DFT results

Crystal  Space group  System  Functional  Remark  Result
In2Al3P5  C2  Ge substituting for In, 1 in 6  r2SCAN+D3(BJ)  -  net spin moment of the cell 1 μB; largest spin moment on one atom 0.142 μB
Sn4PdIr3Mg2  P-4m2, tetragonal  -  r²SCAN  -  calculated band gap with spin-orbit coupling 0.00 eV
bcc W(111) on trigonal Pd3P2S8(0001)  -  -  r2SCAN+rVV10 with HSE06 band edges  this method failed a lab check: a barrier's change between two metals on one substrate  electron barrier 1.16 eV; hole barrier 1.37 eV
VCa2O3  P-3m1, trigonal  -  r2SCAN+U  -  net moment 0.00 μB per atom
cubic HfO2(110)/sillenite Bi12SiO20(110) heterostructure  -  -  r2SCAN+rVV10 with HSE06 band edges  -  valence offset (film less substrate) -0.729 eV; conduction offset (film less substrate) 1.33 eV
Ta2Mn4O9  P-3c1, trigonal  -  r2SCAN+U  -  mean on site force constant (Mn) 134 N/m; mean on site force constant (Ta) 546 N/m; mean on site force constant (O) 202 N/m
GaIrZrMg  F-43m, cubic  -  r²SCAN  -  states at Fermi level with spin-orbit coupling 0.34 per eV per atom
SrBaS2  P63/mmc, hexagonal  -  r2SCAN+rVV10  -  energy above hull 36 meV/atom; cohesive energy 5.01 eV/atom; density 4.06 g/cm³
rhombohedral AlLaO3  R-3c, rhombohedral  point defect Va_O, in the growth that favours it most  r2SCAN with HSE06 band edges  further charges may be stable  formation energy with Fermi level at valence band top (charge +2) -6.36 eV; formation energy with Fermi level at valence band top (charge +1) -2.85 eV; formation energy with Fermi level at valence band top (charge 0) 1.10 eV
FeCoSe2  P-4m2, tetragonal  -  r2SCAN+rVV10  -  bulk over shear modulus 1.48; longitudinal sound speed 3.18 km/s; transverse sound speed 1.89 km/s; mean sound speed 2.10 km/s; Debye temperature 229 K; minimum lattice thermal conductivity 0.52 W/(m K)
Ca3Pd5Al6  Pmmn  -  r²SCAN  -  electrons per atom (filled shells, Pd 4d) 9.4; band centre from the Fermi level (filled shells, Pd 4d) -3.61 eV; electrons per atom (filled shells, Al 3p) 2.3; band centre from the Fermi level (filled shells, Al 3p) -2.90 eV
Ga3AgCa  Cmcm, orthorhombic  -  r²SCAN  -  absorption of a small sphere in water (400 to 700 nm) 15 μm²/μm³; absorption of a small sphere in water (700 to 1350 nm) 5.4 μm²/μm³
WIn6O12  R-3, rhombohedral  small hole polaron  r²SCAN  -  trapping energy 0.78 eV; level above valence band 2.02 eV; distortion energy 1.24 eV; hopping barrier 0.23 eV
VNi2Se4  C2/m, monoclinic  -  r²SCAN  -  elastic constant (C11) 114 GPa; elastic constant (C12) 44.3 GPa; elastic constant (C13) 40.4 GPa; elastic constant (C22) 139 GPa; elastic constant (C23) 56.0 GPa; elastic constant (C33) 152 GPa
Ga3Zr4Sc2N3  C2/c, monoclinic  -  r²SCAN  -  resistivity times mean free path along worst axis 48.0 ×10⁻¹⁶ Ω m²
CdCl3  C2, monoclinic  -  DD-PBE0  -  calculated band gap 5.84 eV
GaCu2BS4  I-42m, tetragonal  (110)-oriented surface  r2SCAN+rVV10  may be polar  surface energy 0.75 J/m²
Sc3InN2  P63/mmc  -  r²SCAN  -  absorption of a small sphere in water (400 to 700 nm) 24 μm²/μm³; absorption of a small sphere in water (700 to 1350 nm) 7.1 μm²/μm³
monoclinic Ga2O3  -  (Ge_Ga + N_O) complex  r²SCAN  Ge_Ga–N_O(+5) is lower with its parts further apart; Ge_Ga–N_O(+5) may not be converged  binding energy (positive if they attract) (Ge_Ga(+1) + N_O(+4) → Ge_Ga–N_O(+5)) -1.71 eV
TiZrBa2O6  Fm-3m, cubic  -  r²SCAN  -  band gap's slope at 300 K (by thermal expansion) -0.09 meV/K; band gap's zero point shift (by thermal expansion) -20 meV; band gap's shift at 300 K (by thermal expansion) -38 meV
Lu5N4  R-3m, rhombohedral  on the lattice of Sc5N4  r2SCAN+D3(BJ)  -  lowest optical phonon at the zone centre (negative if imaginary) 62.01 cm⁻¹
Ba3B2  P4/mmm, tetragonal  -  r²SCAN  -  largest atomic moment 0.13 μB; magnetisation 0.00 T; size of the spin polarisation at Fermi level 15 %; lead of parallel spins over the best other order 469 meV per magnetic atom
SrBaSeSO8  P3m1, trigonal  -  r2SCAN+D3(BJ)-ATM  -  highest zone-centre vibration of the computed cell 1163 cm⁻¹
C6H8MnN10O2  Aea2  -  r2SCAN+rVV10  -  net moment 0.00 μB per atom
Sn5Ca3  Cmcm, orthorhombic  -  r²SCAN  -  volume 28.3 Å³ per atom
CuAgCdSiSe2Te2  C2  -  r²SCAN  -  volume 26.8 Å³ per atom
Bi2RuZr3Y3  P-62m, hexagonal  -  r2SCAN+rVV10  -  elastic constant (C11) 138 GPa; elastic constant (C12) 55.1 GPa; elastic constant (C13) 58.3 GPa; elastic constant (C33) 107 GPa; elastic constant (C44) 58.6 GPa
CdZn2HgSe3Te  Cm  -  GGA-PBEsol  -  transverse speed of sound in a polycrystal 1.721 km/s; elastic Debye temperature 192.6 K
BiCuS2  Pnma  S on Bi's site, in the growth that favours it most  r2SCAN+rVV10 with HSE06 band edges  -  formation energy with Fermi level at valence band top (charge +1) 1.97 eV; formation energy with Fermi level at valence band top (charge -1) 2.90 eV
GaFeV  I4mm, tetragonal  -  r²SCAN  -  energy of formation -0.12 eV per atom
Mn4Sr7O12  P21/c, monoclinic  -  r2SCAN+U  -  elastic constant (C11) 181 GPa; elastic constant (C12) 55.0 GPa; elastic constant (C13) 60.7 GPa; elastic constant (C22) 144 GPa; elastic constant (C23) 47.9 GPa; elastic constant (C33) 153 GPa
NiRh2Ir  C2/m  -  r²SCAN  -  sizes of spin moments (with spin-orbit coupling, Ni) 0.60 μB